Calculated properties

compound; space group; functional; result
Sr5V6O18; Pmmm, orthorhombic; PBEsol+DMFT at 600 K; magnetic ions' share of the states at the poorer edge of the gap by DMFT, taken as 0 if there is no gap or a wide band sets it 0.00 %
MgIn2P12N22; Pm, monoclinic; r²SCAN; bulk modulus 89 GPa